DFT results

| crystal | symmetry | method | remark | magnetic moment per formula unit [μB] |
|---|---|---|---|---|
| Ag1 Co1 | R-3m | DFT (LDA) | another spin order may be lower | 1.58 |
| Ca5 Ge8 Ni17 | Amm2 | DFT (r2SCAN) | - | 0.00 |
| In5 P6 Tl1 | P31m | r²SCAN+rVV10 | - | 0.00 |
| Dy4 Hg1 Se2 | Cmcm | r²SCAN+rVV10 | 4f moments left out | 0.00 |
| Cs1 Mn1 O2 | Fd-3m | DFT (LDA) | another spin order may be lower | 3.92 |
| Ni1 O3 P1 Ra2 Sc1 | P4/nmm | DFT (r2SCAN) | - | 0.00 |
| Hf3 N4 Nb1 | I4/mmm | DFT-PBEsol | - | 0.00 |
| As1 La1 Ni1 | P2₁3 | DFT (r2SCAN) | - | 0.00 |
| Re2 V1 | I4/mmm | DFT (r2SCAN) | - | 0.00 |
| F2 Pd1 | P2₁/c | DFT (r2SCAN) | - | 0.00 |
| Ag1 Mn1 O2 | C2/m | mBEEF | not the ground state | 4.0 |
| SrV2Bi2O7 | R32 | DFT (r2SCAN) | - | 0.00 |
| Y2TiCoSi2 | P-4m2 | PBEsol+SOC | another spin order may be lower | 0.96 |
| Rb3Ca2Cl7 | I4/mmm | r²SCAN+rVV10 | - | 0.00 |
| Mg1 Mo2 O4 | Fd-3m | r²SCANh | - | 0.00 |
| Cr1 Fe3 O6 | R3 | DFT (r2SCAN) | other calculations of this phase find no net moment | 8.0 |
| rutile-type FeF₂ | - | DFT (r2SCAN) | - | 0.00 |
| Zn2NF | I41/amd | DFT (r2SCAN) | - | 0.00 |
| Ge3 Sc10 Te3 | P-62m | DFT (r2SCAN) | - | 3.15 |
| Ba2AlTiTe5 | Cmc21 | r²SCAN+rVV10 | - | 1.00 |
| Cr2 P1 | Fm-3m | PBEsol+SOC | another spin order may be lower | 3.40 |
| Co1 Cu1 Pt2 | P4/mmm | DFT (r2SCAN) | - | 2.66 |
| Ni1 Si1 Zr1 | Pnma | DFT (r2SCAN) | - | 0.00 |
| Co1 F4 Rb2 | I4/mmm | MS0 | other calculations of this phase find no net moment | 1.00 |